hexagonal Ra2SrF6 (P-62m) by DFT-HSE06 -> conventional cell volume 159.8 Å³, number of formula units Z 1